- cesium thorium tungsten oxide (Cs2ThW3O12) (space group R-3m): r2SCAN meta-GGA size of the Th NMR quadrupolar coupling C_Q 63.7 MHz, highest pure quadrupole resonance frequency of thorium 19.1 MHz, tungsten electric field gradient (V_zz) -26.9 ×10²¹ V/m², asymmetry parameter η of the W EFG tensor 0.37
- LiYbP4O12 (space group C2/c), at 300 K: r2SCAN meta-GGA lattice thermal conductivity κ_L of an individual 100 nm crystallite along the a axis 1.7 W/mK, intragranular κ_lat along the b axis (grain size 100 nm) 1.8 W/mK, c-axis lattice thermal conductivity of a single 100 nm grain 1.5 W/mK